Computed values

## monoclinic YNi3CuAl (P2/m)
DFT-r2SCAN results
absorption of a small sphere in water (400 to 700 nm): 21 μm²/μm³
absorption of a small sphere in water (700 to 1350 nm): 4.9 μm²/μm³

## monoclinic Ca3Ga4Si2 (C2/m), -2% uniaxial strain along [100]
DFT-r2SCAN results
longest distance from Ga to its first shell of neighbours: 2.411 Å
mean transverse strain: 0.346 %

## monoclinic Hf4MnCuP2 (Pm)
r2SCAN with spin–orbit coupling results
magnetic anisotropy constant: 0.69 MJ/m³
magnetic anisotropy energy: 0.57 meV per magnetic atom
magnetic anisotropy field: 8.3 T
magnetic hardness parameter: 4.48
bound on the energy product: 9 kJ/m³
spin magnetisation: 0.21 T

## CaZrO3/La0.5Y0.5ScO3 on PrScO3(001)
a dielectric-dependent hybrid with spin–orbit coupling results
remark: this method failed a lab check: barrier for electrons
electron barrier from the first layer into the second: 0.636 eV

## tetragonal ordered Mg0.5Zn0.5Se (I-42d)
r2SCAN+rVV10 results
rms displacement at 298 K (Mg, c): 0.120 Å
rms displacement at 298 K (Mg, perpendicular to c): 0.118 Å
rms displacement at 298 K (Zn, c): 0.116 Å
rms displacement at 298 K (Zn, perpendicular to c): 0.119 Å
rms displacement at 298 K (Se, c): 0.106 Å
rms displacement at 298 K (Se, perpendicular to c): 0.105 Å

## Li2BiPaO6 (R-3)
DFT-r2SCAN results
mean electron mass: 2.20 m_e

## YAlO3 (Pnma), holes
HSE06 with spin–orbit coupling results
highest power factor over relaxation time (300 K): 17 ×10¹⁰ W/(m K² s)
highest power factor over relaxation time (600 K): 32 ×10¹⁰ W/(m K² s)
highest power factor over relaxation time (900 K): 36 ×10¹⁰ W/(m K² s)

## Ca4CmO(BO3)3 (Cm)
DFT-r2SCAN results
electrons per atom (filled shells, Cm 6d): 1.2
band centre from the valence band top (filled shells, Cm 6d): -3.16 eV
electrons per atom (filled shells, Cm 5f): 7.1
band centre from the valence band top (filled shells, Cm 5f): -0.76 eV
electrons per atom (filled shells, B 2p): 1.1
band centre from the valence band top (filled shells, B 2p): -4.92 eV

## orthorhombic CsRb2AgF4 (Cmcm)
DFT-r2SCAN results
field gradient Vzz (Cs): -2.82 ×10²¹ V/m²
field gradient's asymmetry (Cs): 0.35
quadrupole coupling size (Cs): 0.234 MHz
highest NQR line (Cs): 0.050 MHz
field gradient Vzz (Rb): 1.82 ×10²¹ V/m²
field gradient's asymmetry (Rb): 0.46

## SrAs3 (C2/m)
HISS results
volume: 26 Å³/atom

## Sb(0001) on LiF(001) (rock salt structure)
r2SCAN+rVV10 results
remark: this method failed a lab check: a work of adhesion's change between two substrates
work of separation: 0.19 J/m²
work of adhesion (at most twice the metal's surface energy): 0.19 J/m²
contact angle: 112 degrees

## Pd6Au5As (Immm)
DFT-r2SCAN results
resistivity times mean free path along worst axis: 19.9 ×10⁻¹⁶ Ω m²